Formula  Space group  Method  Result
thallium indium disulfide  R-3m  HSE06 with spin–orbit coupling  Seebeck tensor component S<sub>aa</sub> at 600 K without doping -719 μV/K; Seebeck tensor component S<sub>aa</sub> at 900 K without doping -469 μV/K; thermopower S (undoped, c direction, 600 K) 177 μV/K; thermopower S (undoped, c direction, 900 K) 101 μV/K
Zn<sub>2</sub>GeSe<sub>4</sub>  I-42m  r²SCAN  conduction-band Fröhlich electron–phonon coupling constant 0.477; polaron binding energy E<sub>pol</sub> (electron) 13 meV; effective mass of the electron polaron 0.24 mₑ; effective longitudinal optical phonon frequency 27 meV